Calculated properties

r2SCAN+rVV10 predicts that CaZnSn$_{2}$As$_{4}$ (I-4, #82) has a lattice thermal conductivity in its best direction at 300 K by the Boltzmann equation in r2SCAN of 1.67 W/(m K).